crystal; space group; theory; result
orthorhombic MoNb5GeSb; Pmm2; r2SCAN meta-GGA; "density 9.02 g/cm³; cohesive energy 5.85 eV/atom; states at Fermi level 0.40 per eV per atom"
hexagonal In3PtPd2Zr3; P-62m; r2SCAN meta-GGA; "unscreened plasma energy of free electrons 2.53 eV; least unscreened plasma energy over polarisations 0.67 eV; lowest plasmon 12.41 eV; sunlight absorbed by an opaque piece 45 %; daylight through a 10 nm film 19 %; width of hyperbolic range 0.29 eV"